First-principles data

ZrMn₂Ni₉ (P4/mmm); DFT-r2SCAN; unscreened free-carrier plasma energy ħω_p 3.70 eV; minimum principal-axis bare plasma energy ħω_p,min 3.00 eV; energy of the lowest plasmon mode 12.42 eV; αs (opaque sample) 39 %; light transmittance τv of a 10 nm layer 14 %; bandwidth of hyperbolic dispersion 0.00 eV